- Zn3TeSe2 (Cc): r2SCAN + SOC intrinsic thermopower at 900 K -617 μV/K
- La2Rh3CuGe4 (P-4m2): r2SCAN meta-GGA calculated energy band gap 0.00 eV
- Y2Cu5Ga5 (Pmmm): r2SCAN meta-GGA resistivity–mean free path product along the worst axis 15.0 ×10⁻¹⁶ Ω m²
- Al2CO (R-3m): DFT (PBEsol) (remark: doubtful) ε(0) 15.2
- K2O (Pnma): DFT (PBEsol) (remark: without LO-TO splitting) highest Γ-point phonon frequency 319 cm^-1
- full-Heusler Ba2AuSb: r2SCAN+rVV10 mean Ba on-site force constant 49 N/m, mean Au on-site force constant 15 N/m, mean Sb on-site force constant 64 N/m
- Ag2MgGeO4 (I-4): HSE06 hybrid DFT calculated energy band gap 1.99 eV
- TaPd2Cu (Pmmn): r2SCAN meta-GGA tantalum 5d density of states at the Fermi energy per eV per tantalum atom 0.97, palladium 4d density of states at the Fermi energy per eV per palladium atom 0.20, copper 3d density of states at the Fermi energy per eV per copper atom 0.11
- HfZr3Sb2P2 (P3m1), (11-20) surface, 3.8 Å film: r2SCAN meta-GGA (remark: doubtful) D(E) averaged from about 0.2 eV below to about 0.2 eV above EF 0.482 states/eV per atom
- CdNpBr6 (C2/m): r2SCAN+rVV10 average QTAIM charge of Cd 1.10 e, average QTAIM charge of Np 2.14 e, average QTAIM charge of Br -0.54 e
- Fm-3m VH2(111) on Fm-3m K2Te(111): r2SCAN+rVV10 shortest film–substrate distance 2.68 Å, interface dipole 2.43 eV
- CuBS2 (Pmc21): r2SCAN meta-GGA ΔHf -0.40 eV atom⁻¹